{"compound": "germanium disulfide", "space_group": "P42/nmc", "system": "Ge_S, in the growth environment that most promotes this defect", "method": "r²SCAN+rVV10 with HSE06 band edges", "remark": "further charges may be stable", "defect formation energy at the valence band maximum (q = 0) [eV]": 0.60, "defect formation energy at the valence band maximum (q = -1) [eV]": 2.88, "defect formation energy at the valence band maximum (q = -2) [eV]": 5.12}